crystal & symmetry & theory & result \\
\hline
V3TaN & Pm-3m & HSE06 & lowest optical phonon at the zone centre (negative if imaginary) 172.9 cm⁻¹ \\
Mo3MnB3 & Cmcm & r2SCAN & states at the Fermi level 0.41 per eV per atom \\